Calculations on CaNPt (P4_2/mmc, no. 131) (biaxial ε∥ = +4.5%, (110) plane) with HSE06 yield a N(E) within ~0.2 eV of EF of 0.244 states/eV per atom, a strain energy of 21.59 meV/atom and a mean in-plane normal stress in the tension-positive convention of 4.362 GPa.

With r2SCAN+rVV10, we obtain for Cs3NpSn2Te6 (C2/m, no. 12) a total DOS at the Fermi energy calculated with SOC of 0.41 per eV per atom.

With r2SCAN, we obtain for CoIr5Si3 (I-4m2) (remark: doubtful) a net magnetization of 0.2 μB/atom.

With optB88-vdW, we obtain for Ba2CuO6Te (C2/m, no. 12) a unit-cell parameter a of 10.392 Å, a lattice parameter b of 5.739 Å, a lattice parameter c of 10.232 Å and an angle β between lattice vectors a and c of 107.19 degrees.

With r2SCAN, we obtain for CuFeSe2 (P-42m, no. 111) (remark: in its own antiferromagnetic order) a net magnetization of 0.0 μB/atom.

With r2SCAN+rVV10 with HSE06 band edges, we obtain for the tetragonal MoSi2 (001)/tetragonal InGaSb2 (001) [zincblende (100)] interface (remark: this method failed a lab check: a barrier's change between two metals on one substrate) a Schottky barrier to the conduction band of 0.21 eV and a Schottky barrier to the valence band of -0.10 eV.

With SevenNet-0 (machine-learned potential), we obtain for Ag5Pb (R32, no. 155) a lowest optical phonon frequency at Γ (imaginary shown as negative) of 38.25 1/cm.

In the lab, TiO2 (rutile, P42/mnm) shows a highest zone-centre phonon of 826 cm⁻¹ (Raman-active B2g mode). With HISS, we obtain for ramsdellite TiO2 (Pnma) (remark: without LO-TO splitting) a top zone-centre optical mode of 898 1/cm.

With r2SCAN+rVV10, we obtain for a-Si0.63Al0.27B0.1O1.81 (remark: a learned potential made the glass) a κ_min (Cahill-Pohl, 300 K) of 1.1 W/mK, a high-temperature limit of the Cahill-Pohl minimum thermal conductivity of 1.3 W/mK, a compressional wave velocity of 6.06 km s⁻¹ and a shear wave velocity of 3.56 km s⁻¹.

Calculations on ZnBeTe2 (Pmn21) (at 300 K) with r2SCAN+rVV10 yield a median free path ℓ of the phonons that carry heat of 320 nm, a median speed of heat-carrying phonons of 2.2 km s⁻¹ and a median relaxation time of heat-carrying phonons of 120 ps.

With r2SCAN, we obtain for FeNi2Ta (P4/mmm, no. 123) a g(EF) of 0.46 per eV per atom.

Calculations on AlIrMnTa (F-43m, no. 216) with r2SCAN yield a F_vib(50 K) of 40 meV/atom, a F_vib(100 K) of 38 meV/atom, a F_vib(200 K) of 25 meV/atom, a F_vib(298 K) of 2 meV/atom, a F_vib(600 K) of -111 meV/atom and a F_vib(1000 K) of -319 meV/atom.

With r2SCAN, we obtain for Ag8Al3Sr3 (C2/m, no. 12) a mean Bader effective charge QB of Sr of 1.39 e, a mean Bader effective charge QB of Ag of -0.84 e and a mean Bader effective charge QB of Al of 0.86 e.

With r2SCAN+rVV10, we obtain for GaTeS3 (P21/c) a principal EFG component Vzz at the Ga site of 3.16 ×10²¹ V/m², a Ga quadrupolar asymmetry parameter ηQ of 0.53, a modulus of the gallium nuclear quadrupole coupling e²Qq/h of 13.0 MHz, a highest ν_NQR(Ga) of 6.82 MHz, a principal EFG component Vzz at the Te site of -32.5 ×10²¹ V/m² and a Te quadrupolar asymmetry parameter ηQ of 0.75.

Calculations on AgCuRh6 (C2/m, no. 12) with WC yield a N(E) within ~0.2 eV of EF of 1.247 states/eV per atom.

Calculations on As on Na's site in Na3AsS3 (P213) (site 4a at 0.31 0.31 0.31) with r2SCAN with HSE06 band edges (remark: further charges may be stable) yield a spectral width of the emission at T = 300 K (e⁻ capture, initial q = +2) of 0.53 eV.